| formula | space group | method | result |
|---|---|---|---|
| rhombohedral Al4As3P | R3m, #160 | DFT-PBEsol | unit cell volume (hexagonal axes, 24 atoms) 534.8 Å³ |
| orthorhombic C2UW | Pnma, #62 | DFT-r2SCAN | unit cell volume (16 atoms) 199.9 Å³; volume per atom 12.50 Å³ |
| Ba2SiO4 | Fddd | r²SCAN+rVV10 | cell volume 964.9 Å³; number of atoms in the cell 56 |
| orthorhombic Al3GaP4 | Pmm2, #25 | SevenNet-0+D3(BJ) (machine-learned potential) | unit cell volume 161.8 Å³; number of formula units Z 1 |
| Fe3Co3Pb2C2 | Pmmm | PET-OMat-S (machine-learned potential) | volume of the conventional unit cell (10 atoms) 118.5 Å³; volume per atom 11.85 Å³ |
| tetragonal CrO6Te | P4mm, #99 | PET-OMat-S (machine-learned potential) | unit cell volume (Z = 1) 106.9 Å³ |
| hexagonal Ag6BaMg4Sr | P6/mmm, #191 | PET-OMat-S (machine-learned potential) | conventional cell volume (12 atoms) 287.9 Å³ |
| trigonal LaMgNi2P2 | P-3m1, #164 | DFT-r2SCAN | cell volume V 96.05 Å³; number of atoms in the cell 6 |